Computed values

orthorhombic NiNbLa<sub>6</sub> (Imma) was studied in r2SCAN meta-GGA, where its total spin moment equals 0.31 μB per formula unit.
Within r2SCAN meta-GGA, cubic Rh<sub>7</sub>Lu<sub>4</sub>Ge<sub>6</sub> (Im-3m) is found to have a total spin moment of 0.00 μB per formula unit.
monoclinic YScO<sub>4</sub> (P2<sub>1</sub>/m) was studied in r2SCAN meta-GGA, where its total spin moment equals 0.00 μB per formula unit.
monoclinic NiCoGe<sub>2</sub> (P2<sub>1</sub>/m) was studied in r2SCAN meta-GGA, where its total spin moment equals 0.00 μB per formula unit.